rVV10 predicts that C12H4F4Cl2O2 (P-1) has a cell volume of 294.9 Å³ and a number of atoms in the cell of 24.

DFT-PBEsol gives InGa2Al2P5 (I-4m2) a cell volume V of 424.9 Å³ and a number of formula units Z of 2.

DFT-PBE predicts that WMoS6 (P4mm) has a unit cell volume of 236.3 Å³ and a number of atoms in the cell of 8.

DFT-HSE06 predicts that KBiSSe (Cm) has a unit cell volume of 928.8 Å³ and a number of atoms in the cell of 32.

r2SCAN+rVV10 gives LaAuS (I4_1/acd) a volume of the conventional unit cell of 1109 Å³ and a number of atoms in the cell of 48.

DFT-PBEsol gives V6BC3 (C2/m) a unit cell volume (20 atoms) of 194.3 Å³ and a volume per atom of 9.714 Å³.

r2SCAN+U predicts that BaNiO2 (I-42d) has a cell volume of 246.1 Å³ and a number of formula units Z of 4.

DFT-PBEsol gives Cs3SbO4 (Imm2) (remark: doubtful: two programs disagree under PBEsol) a conventional cell volume of 415.1 Å³ and a number of formula units Z of 2.

PBE+D3(BJ) predicts that WMoS4 (P-6m2) has a unit cell volume of 104.0 Å³ and a number of formula units Z of 1.

revPBE gives KLaTi2O6 (Amm2) a unit cell volume (20 atoms) of 253.1 Å³.

DFT-r2SCAN gives SrAl2Ge2 (P-3m1) a cell volume of 115.5 Å³, a number of atoms in the cell of 5 and a volume per atom of 23.10 Å³.

r2SCAN+rVV10 predicts that Zn2In2Se5 (C2) has a cell volume V of 466.0 Å³, a number of formula units Z of 2 and a volume per atom of 25.89 Å³.

DFT-PBE gives SrPbZrSnO6 (I-4) a conventional cell volume of 281.2 Å³ and a number of formula units Z of 2.

DFT-r2SCAN gives ScZrN2 (P4/mmm) a cell volume V (4 atoms) of 46.76 Å³.

PET-MAD-S 1.6 (machine-learned potential) predicts that Na3Sr3AsSb2 (P-62m) has a cell volume V (Z = 1) of 272.8 Å³.

DFT-r2SCAN predicts that Na4UO5 (I4/m) has a unit cell volume (Z = 2) of 259.6 Å³.